First-principles data

compound; symmetry; case; method; G0W0 band gap starting from r2SCAN+U [eV]; G0W0/r2SCAN+U lowest spin-allowed direct bandgap [eV]; conduction-band-edge exchange splitting Δex (G₀W₀/r²SCAN+U) [eV]; VBM spin splitting from G0W0 with an r2SCAN+U starting point [eV]
Ni4CoGeO8; F-43m; start: r²SCAN+U; G₀W₀@r2SCAN+U; 1.33; 1.56; 2.41; 0.40